Computed values

DFT (r2SCAN) run on AuCu2GeTe4 (Ama2) finished: heat of formation = -0.1 eV/atom
r2SCAN+U run on MgCrP2O7 (No. 2) finished: heat of formation = -2.6 eV/atom